DFT (r2SCAN) gives cristobalite-type PNO (I212121) a maximum first-shell bond length around phosphorus of 1.596 Å.
DFT (r2SCAN) predicts that β-SrGeP2O8 (under biaxial strain of -2.4% in the (001) plane) has a maximum first-shell bond length around phosphorus of 1.544 Å and a relative change in the (001) interplanar spacing of 1.340 %.